At the DFT (r2SCAN) level, NbRuSi (Ima2) shows a ρλ along the worst axis of 58.0 ×10⁻¹⁶ Ω m².

According to DFT (r2SCAN), VRu₅Ga₄ (P4/mmm) has a ρλ along the worst axis of 34.3 ×10⁻¹⁶ Ω m².